Computed values

With r²SCAN+rVV10, we obtain for C6H11NO2 in P21/c an electrons per atom (filled shells, C 2p) of 2.8, a band centre from the valence band top (filled shells, C 2p) of -4.67 eV, an electrons per atom (filled shells, H 1s) of 0.7, a band centre from the valence band top (filled shells, H 1s) of -5.39 eV, an electrons per atom (filled shells, O 2p) of 4.8 and a band centre from the valence band top (filled shells, O 2p) of -3.13 eV.
Calculations on Sc4Zn3Ge in R-3m with r²SCAN yield an electrons per atom (filled shells, Ge 4p) of 3.5 and a band centre from the Fermi level (filled shells, Ge 4p) of -2.90 eV.
Calculations on SrCuInS3 in P21/m with r²SCAN yield an electrons per atom (filled shells, Cu 3d) of 9.8, a band centre from the valence band top (filled shells, Cu 3d) of -2.10 eV, an electrons per atom (filled shells, In 5s) of 0.9, a band centre from the valence band top (filled shells, In 5s) of -7.09 eV, an electrons per atom (filled shells, In 5p) of 1.5 and an electrons per atom (filled shells, S 3p) of 5.0.
With r²SCAN+rVV10, we obtain for C11H17CdCl2N3 in P-1 an electrons per atom (filled shells, C 2p) of 2.9, a band centre from the valence band top (filled shells, C 2p) of -5.07 eV, an electrons per atom (filled shells, Cl 3p) of 5.7 and a band centre from the valence band top (filled shells, Cl 3p) of -1.07 eV.
Calculations on La3ThN4 in Cmmm with r²SCAN yield an electrons per atom (filled shells, La 5d) of 1.5, a band centre from the Fermi level (filled shells, La 5d) of -2.55 eV, an electrons per atom (filled shells, La 4f) of 0.2, a band centre from the Fermi level (filled shells, La 4f) of -2.35 eV, an electrons per atom (filled shells, Th 6d) of 1.8 and a band centre from the Fermi level (filled shells, Th 6d) of -2.92 eV.
With r²SCAN, we obtain for HfZrCoRh in F-43m an electrons per atom (filled shells, Rh 4d) of 8.2 and a band centre from the Fermi level (filled shells, Rh 4d) of -3.59 eV.
With r²SCAN, we obtain for BaHfIr in P4/nmm an electrons per atom (filled shells, Ba 5p) of 6.0, a band centre from the Fermi level (filled shells, Ba 5p) of -14.33 eV, an electrons per atom (filled shells, Hf 5d) of 3.0, a band centre from the Fermi level (filled shells, Hf 5d) of -2.82 eV, an electrons per atom (filled shells, Ir 5d) of 8.2 and a band centre from the Fermi level (filled shells, Ir 5d) of -3.04 eV.
Calculations on CuC3H6S3I in P-1 with r²SCAN+rVV10 yield an electrons per atom (filled shells, Cu 3d) of 9.8, a band centre from the valence band top (filled shells, Cu 3d) of -1.59 eV, an electrons per atom (filled shells, C 2p) of 3.3, an electrons per atom (filled shells, H 1s) of 0.6, a band centre from the valence band top (filled shells, H 1s) of -6.55 eV and an electrons per atom (filled shells, S 3p) of 4.0.
With r²SCAN, we obtain for Mo3S3Br in R-3 an electrons per atom (filled shells, Mo 4d) of 5.2, a band centre from the Fermi level (filled shells, Mo 4d) of -2.75 eV, an electrons per atom (filled shells, S 3p) of 4.4, a band centre from the Fermi level (filled shells, S 3p) of -3.96 eV, an electrons per atom (filled shells, Br 4p) of 5.2 and a band centre from the Fermi level (filled shells, Br 4p) of -4.33 eV.
With r²SCAN, we obtain for Zr5InSb3 in P63/mcm an electrons per atom (filled shells, Sb 5s) of 1.5, a band centre from the Fermi level (filled shells, Sb 5s) of -10.41 eV, an electrons per atom (filled shells, Sb 5p) of 3.5 and a band centre from the Fermi level (filled shells, Sb 5p) of -3.83 eV.
With r²SCAN, we obtain for Ba5Al in P4/mmm an electrons per atom (filled shells, Ba 5p) of 6.0, a band centre from the Fermi level (filled shells, Ba 5p) of -14.66 eV, an electrons per atom (filled shells, Al 3p) of 2.9 and a band centre from the Fermi level (filled shells, Al 3p) of -0.94 eV.
Calculations on VBrF in C2/m with r²SCAN+U+rVV10 yield an electrons per atom (filled shells, V 3d) of 3.5, a band centre from the valence band top (filled shells, V 3d) of -0.84 eV, an electrons per atom (filled shells, Br 4p) of 5.4, a band centre from the valence band top (filled shells, Br 4p) of -3.50 eV, an electrons per atom (filled shells, F 2p) of 5.7 and a band centre from the valence band top (filled shells, F 2p) of -6.08 eV.